First-principles data

With r2SCAN+rVV10, we obtain for Sc2BiTe (No. 57) a shear modulus of 40.5 GPa, a Young's modulus E of 101 GPa, a Poisson's ratio of 0.25, a theoretical density of 6.71 g/cm^3, a bulk modulus (K) of 66.3 GPa and a universal anisotropic index of 0.63.